PuRhIrGe$_2$ [I$\bar{4}$m2] by r2SCAN meta-GGA → N(E$_F$) including spin-orbit coupling 0.86 per eV per atom
Ir$_5$ZnIn$_2$B$_2$ [P4/mbm] by r2SCAN meta-GGA → N(E$_F$) including spin-orbit coupling 0.14 per eV per atom
La2Rh3PtGa4 [P-4m2] by r2SCAN meta-GGA → N(E$_F$) including spin-orbit coupling 0.51 per eV per atom
Ta3Nb6Mo [P21/m] by r2SCAN meta-GGA → N(E$_F$) including spin-orbit coupling 1.17 per eV per atom
BaSn$_2$Te$_4$ [I422] by r²SCAN+rVV10 → N(E$_F$) including spin-orbit coupling 0.29 per eV per atom
La$_3$Rh$_2$Pt$_2$Ge$_4$ [Immm] by r2SCAN meta-GGA → N(E$_F$) including spin-orbit coupling 0.53 per eV per atom
FeIr$_2$ [I4/mmm] by r2SCAN meta-GGA → N(E$_F$) including spin-orbit coupling 0.81 per eV per atom, cohesive energy E$_c$ including the spin-orbit interaction 5.87 eV/atom
CaRuIrSi$_2$ [I$\bar{4}$m2] by r2SCAN meta-GGA → N(E$_F$) including spin-orbit coupling 0.50 per eV per atom, cohesive energy E$_c$ including the spin-orbit interaction 5.69 eV/atom
ThGeN [P2$_1$/m] by r2SCAN meta-GGA → N(E$_F$) including spin-orbit coupling 0.35 per eV per atom
Ta$_5$WMo$_6$ [Immm] by r2SCAN meta-GGA → N(E$_F$) including spin-orbit coupling 0.47 per eV per atom
LaAc$_4$S$_5$ [I4/m] by r²SCAN+rVV10 → N(E$_F$) including spin-orbit coupling 0.54 per eV per atom
SnGeSe$_3$ [P$\bar{3}$1m] by r²SCAN+rVV10 → N(E$_F$) including spin-orbit coupling 0.44 per eV per atom
PdSbTe [P3m1] by r2SCAN meta-GGA → N(E$_F$) including spin-orbit coupling 0.44 per eV per atom
TaTe2Br2 [C2/m] by r²SCAN+rVV10 → N(E$_F$) including spin-orbit coupling 0.10 per eV per atom
Fe5Ni2Ir [I4/mmm] by r2SCAN meta-GGA → N(E$_F$) including spin-orbit coupling 0.74 per eV per atom, cohesive energy E$_c$ including the spin-orbit interaction 4.89 eV/atom
CaAu6Ga4 [P-6] by r2SCAN meta-GGA → N(E$_F$) including spin-orbit coupling 0.26 per eV per atom
LiCePu$_2$S$_4$ [P2/m] by r2SCAN meta-GGA → N(E$_F$) including spin-orbit coupling 0.70 per eV per atom
AcRhSnO$_6$ [P$\bar{3}$1c] by r2SCAN meta-GGA → N(E$_F$) including spin-orbit coupling 0.22 per eV per atom
LaRhAu$_2$ [I4/mmm] by r2SCAN meta-GGA → N(E$_F$) including spin-orbit coupling 0.19 per eV per atom
Ca$_2$Mg$_3$Au$_2$Ga [Cm] by r2SCAN meta-GGA → N(E$_F$) including spin-orbit coupling 0.46 per eV per atom
Zr6CrSb2 [P-62m] by r2SCAN meta-GGA → N(E$_F$) including spin-orbit coupling 0.73 per eV per atom
Sr3Au4 [R-3] by r2SCAN meta-GGA → N(E$_F$) including spin-orbit coupling 0.43 per eV per atom
MnIrPt$_6$ [C2/m] by r2SCAN meta-GGA → N(E$_F$) including spin-orbit coupling 1.08 per eV per atom, cohesive energy E$_c$ including the spin-orbit interaction 5.24 eV/atom
Hf$_4$ZrC$_4$ [I4/m] by r2SCAN meta-GGA → N(E$_F$) including spin-orbit coupling 0.21 per eV per atom, cohesive energy E$_c$ including the spin-orbit interaction 7.67 eV/atom
PdSb [P2$_1$/m] by r2SCAN meta-GGA → N(E$_F$) including spin-orbit coupling 0.48 per eV per atom
BiInSn2Te4 [I-4m2] by r²SCAN+rVV10 → N(E$_F$) including spin-orbit coupling 0.07 per eV per atom
PdZr2Te4 [C2/m] by r²SCAN+rVV10 → N(E$_F$) including spin-orbit coupling 0.26 per eV per atom
ScTe$_2$ [Immm] by r²SCAN+rVV10 → N(E$_F$) including spin-orbit coupling 0.29 per eV per atom
NdTl3 [Pm-3m] by r2SCAN meta-GGA → N(E$_F$) including spin-orbit coupling 0.58 per eV per atom
Sc$_5$Re$_8$Si$_{12}$ [Amm2] by r2SCAN meta-GGA → N(E$_F$) including spin-orbit coupling 0.24 per eV per atom
Hf$_5$ZrIn$_6$ [Immm] by r2SCAN meta-GGA → N(E$_F$) including spin-orbit coupling 0.59 per eV per atom
La2Cu4Ga3Sn [P-4m2] by r2SCAN meta-GGA → N(E$_F$) including spin-orbit coupling 0.49 per eV per atom